We ran r²SCAN+rVV10 on Ba3In2P4 [Pnnm] and found that its vibrational entropy S_vib at T = 50 K is 47.7 J/(mol K), its vibrational entropy S_vib at T = 100 K is 127.8 J/(mol K), its vibrational entropy S_vib at T = 200 K is 251.1 J/(mol K), its vibrational entropy S_vib at T = 298 K is 333.0 J/(mol K), its vibrational entropy S_vib at T = 600 K is 485.1 J/(mol K) and its vibrational entropy S_vib at T = 1000 K is 598.5 J/(mol K).
We ran r²SCAN+U on FePdSbO6 [P-31c] and found that its vibrational entropy S_vib at T = 50 K is 5.4 J/(mol K), its vibrational entropy S_vib at T = 100 K is 27.9 J/(mol K), its vibrational entropy S_vib at T = 200 K is 88.2 J/(mol K), its vibrational entropy S_vib at T = 298 K is 144.9 J/(mol K), its vibrational entropy S_vib at T = 600 K is 276.3 J/(mol K) and its vibrational entropy S_vib at T = 1000 K is 384.3 J/(mol K).